First-principles data

Q: What does GGA-PBEsol give for CoFe2 (space group Cmcm) (remark: doubtful)?
A: The cell volume (Z = 4) is 121.9 Å³.

Task: estimate the PBE+D3(BJ) result for Sb2PClI2 (space group #26).
Answer: cell volume (Z = 2) 357.3 Å³

Task: estimate the MS-B86bl result for Li5AgCu4 (space group #65).
Answer: cell volume 278.3 Å³, number of formula units Z 2 and volume per atom 13.91 Å³

Q: What does PET-MAD-S 1.6 (machine-learned potential) give for rock-salt cesium fluoride?
A: The cell volume (8 atoms) is 217.9 Å³ and the volume per atom is 27.24 Å³.

Task: estimate the HSE06 hybrid DFT result for HfGe2O6 (space group C2/c).
Answer: cell volume (36 atoms) 508.7 Å³ and volume per atom 14.13 Å³

Task: estimate the r2SCAN meta-GGA result for Sr2Mn2O4Se (space group #62).
Answer: cell volume (Z = 4) 613.4 Å³

Q: What does PET-OMat-S (machine-learned potential) give for PtTiN2 (space group #166)?
A: The cell volume (hexagonal axes, 12 atoms) is 126.6 Å³ and the volume per atom is 10.55 Å³.

Task: estimate the EAM (force field) result for FePtNi (space group P3m1).
Answer: cell volume (Z = 1) 36.41 Å³

Task: estimate the r2SCAN meta-GGA result for AgMnCrS4 (space group #74).
Answer: cell volume 521.9 Å³ and number of formula units Z 4

Task: estimate the SCAN result for γ-CuI (space group F-43m).
Answer: cell volume (8 atoms) 218.9 Å³

Task: estimate the GGA-PBEsol result for calcite-type zinc carbonate.
Answer: cell volume (hexagonal axes, 30 atoms) 280.5 Å³

Q: What does r2SCAN meta-GGA give for Fe5CoNi (space group #160) (remark: doubtful)?
A: The cell volume (hexagonal axes) is 245.7 Å³ and the number of atoms in the cell is 21.